Calculated properties

Formula	Symmetry	Functional	Cell volume (8 atoms) [Å³]
niobium gallium carbide MAX phase	P6₃/mmc	GGA-PBE	116.4